{"formula": "AlAgSeS", "sg": "No. 24", "xc": "DFT-r2SCAN", "average distance from S to its 4 nearest neighbors [Å]": 2.415}